Calculated properties

r2SCAN with HSE06 band edges predicts that Si incorporated on the Ga sublattice (Si_Ga) in CuGa2AsS2 in No. 119 (optimal growth conditions for forming the defect) has a formation energy with Fermi level in mid gap of 0.47 eV.
r2SCAN with HSE06 band edges gives the H interstitial (H_i) in orthorhombic dibarium silicate (optimal growth conditions for forming the defect) a formation energy with Fermi level in mid gap of 1.24 eV.
r2SCAN with HSE06 band edges gives a C monovacancy (V_C) in Al3BC3 in No. 185 (6c site (0.33, 0, 0.02), most favorable growth conditions for this defect) (remark: further charges may be stable) a formation energy with Fermi level in mid gap of 2.96 eV.
r2SCAN with HSE06 band edges predicts that Te incorporated on the As sublattice (Te_As) in Ca5Ga2As6 in No. 55 (Wyckoff position 4h (0.16, 0.1, 0.5), at the chemical potential limit most favourable to the defect) has a formation energy with Fermi level in mid gap of 1.03 eV.
r2SCAN with HSE06 band edges predicts that N on P's site in CoP3 in Im-3 (in the growth that favours it most) has a formation energy with Fermi level in mid gap of 2.71 eV.
r2SCAN with HSE06 band edges gives P incorporated on the Si sublattice (P_Si) in Bi2Si2O7 in No. 12 (optimal growth conditions for forming the defect) (remark: further charges may be stable) a formation energy with Fermi level in mid gap of -0.24 eV.
r2SCAN with HSE06 band edges predicts that Sn incorporated on the Bi sublattice (Sn_Bi) in orthorhombic calcium bismuth tantalate (optimal growth conditions for forming the defect) has a formation energy with Fermi level in mid gap of 1.19 eV.
r2SCAN with HSE06 band edges predicts that Dy incorporated on the Y sublattice (Dy_Y) in yttrium metaborate in No. 72 (optimal growth conditions for forming the defect) has a formation energy with Fermi level in mid gap of 0.31 eV.
r2SCAN with HSE06 band edges predicts that N on S's site in Ag4P2S7 in C2/c (site 4e at 0 -0.0 0.25, in the growth that favours it most) has a formation energy with Fermi level in mid gap of 0.53 eV.
r2SCAN with HSE06 band edges gives a Zn-on-Al antisite (Zn_Al) in defect chalcopyrite zinc aluminum selenide (2b lattice site, (x, y, z) = (0, 0, 0.5), growth limit where this defect forms most easily) (remark: further charges may be stable) a formation energy with Fermi level in mid gap of 0.14 eV.
r2SCAN with HSE06 band edges gives Al incorporated on the Si sublattice (Al_Si) in Na2BeSiO4 in No. 14 (optimal growth conditions for forming the defect) (remark: further charges may be stable) a formation energy with Fermi level in mid gap of 0.20 eV.
r2SCAN with HSE06 band edges predicts that a N monovacancy (V_N) in antiperovskite Mg3BiN (optimal growth conditions for forming the defect) (remark: further charges may be stable) has a formation energy with Fermi level in mid gap of -0.05 eV.
r2SCAN+rVV10 with HSE06 band edges gives Te on Zn's site in MgZnTe2 in P-4m2 (in the growth that favours it most) (remark: further charges may be stable) a formation energy with Fermi level in mid gap of 1.62 eV.
r2SCAN with HSE06 band edges predicts that the Ag interstitial (Ag_i) in gallium mononitride (optimal growth conditions for forming the defect) (remark: further charges may be stable) has a formation energy with Fermi level in mid gap of 6.80 eV.
r2SCAN+rVV10 with HSE06 band edges predicts that Pb incorporated on the Bi sublattice (Pb_Bi) in caesium bismuth bromide perovskite (optimal growth conditions for forming the defect) has a formation energy with Fermi level in mid gap of 0.69 eV.
r2SCAN with HSE06 band edges gives a Ta monovacancy (V_Ta) in tetragonal double perovskite barium yttrium tantalate (optimal growth conditions for forming the defect) (remark: further charges may be stable) a formation energy with Fermi level in mid gap of 4.12 eV.
r2SCAN+rVV10 with HSE06 band edges gives La incorporated on the Ca sublattice (La_Ca) in SrCa2BiN in No. 123 (optimal growth conditions for forming the defect) a formation energy with Fermi level in mid gap of -0.17 eV.
r2SCAN with HSE06 band edges predicts that Cu incorporated on the Zn sublattice (Cu_Zn) in Zn3P2S8 in No. 118 (2a site at x = 0, y = 0, z = 0, growth conditions giving the lowest defect formation energy) (remark: further charges may be stable) has a formation energy with Fermi level in mid gap of -0.30 eV.
r2SCAN+rVV10 with HSE06 band edges gives Pb vacancy in PbSe2 in Pa-3 (in the growth that favours it most) (remark: further charges may be stable; From another starting structure this defect rearranged the whole cell, so a lower form exists, its energies are upper limits, and its levels may be wrong; Its formation energy is below zero at every Fermi level, so either the crystal takes up this defect in bulk, or a competing phase that would limit it isn't listed) a formation energy with Fermi level in mid gap of -1.40 eV.
r2SCAN with HSE06 band edges predicts that Cu vacancy in delafossite CuGaO2 in R-3m (in the growth that favours it most) (remark: further charges may be stable) has a formation energy with Fermi level in mid gap of 0.69 eV.
r2SCAN with HSE06 band edges gives K incorporated on the Ba sublattice (K_Ba) in Ba4Nb2TeO12 in No. 160 (3a site at x = 0, y = 0, z = 0.15, growth conditions giving the lowest defect formation energy) (remark: further charges may be stable) a formation energy with Fermi level in mid gap of 0.35 eV.
r2SCAN with HSE06 band edges predicts that F incorporated on the S sublattice (F_S) in Ag2Al2TeS3 in No. 5 (4c site (0.25, 0.29, 0.7), most favorable growth conditions for this defect) has a formation energy with Fermi level in mid gap of 1.30 eV.
r2SCAN with HSE06 band edges predicts that Al vacancy in Cu2Al2SeS3 in C2 (in the growth that favours it most) (remark: further charges may be stable) has a formation energy with Fermi level in mid gap of 1.33 eV.
r2SCAN with HSE06 band edges predicts that a Sn monovacancy (V_Sn) in PtSnTe in No. 29 (optimal growth conditions for forming the defect) has a formation energy with Fermi level in mid gap of 2.81 eV.
r2SCAN with HSE06 band edges gives the Li interstitial (Li_i) in tricalcium orthophosphate in No. 166 (optimal growth conditions for forming the defect) (remark: further charges may be stable) a formation energy with Fermi level in mid gap of 2.43 eV.
r2SCAN+rVV10 with HSE06 band edges gives F incorporated on the Se sublattice (F_Se) in MgCdTeSe in No. 160 (optimal growth conditions for forming the defect) a formation energy with Fermi level in mid gap of 1.80 eV.
r2SCAN with HSE06 band edges predicts that a native O interstitial (O_i) in alpha-bismuth orthotantalate (optimal growth conditions for forming the defect) has a formation energy with Fermi level in mid gap of 2.34 eV.
r2SCAN with HSE06 band edges predicts that the H interstitial (H_i) in ordered Mg0.25Cd0.75O in No. 215 (optimal growth conditions for forming the defect) has a formation energy with Fermi level in mid gap of -0.48 eV.
r2SCAN with HSE06 band edges gives an Au-on-Cu antisite (Au_Cu) in CuAuGa2O4 in No. 187 (optimal growth conditions for forming the defect) a formation energy with Fermi level in mid gap of 0.31 eV.
r2SCAN with HSE06 band edges gives K vacancy in KC3O4N3 in C2/m (in equilibrium with the phases into which the crystal would decompose) (remark: further charges may be stable) a formation energy with Fermi level in mid gap of 1.78 eV.
r2SCAN with HSE06 band edges predicts that Ca vacancy in orthorhombic Ca2Si in Pnma (site 4c at 0.02 0.25 0.18, in the growth that favours it most) has a formation energy with Fermi level in mid gap of 1.60 eV.
r2SCAN with HSE06 band edges gives F on Se's site in AgCuCdSiSe4 in I-4 (in the growth that favours it most) a formation energy with Fermi level in mid gap of 1.26 eV.